Formula; Symmetry; Functional; Volume of the unit cell [Å³]; Number of formula units Z
Ti2SiGe; P2/m; vdW-DF2; 67.67; 1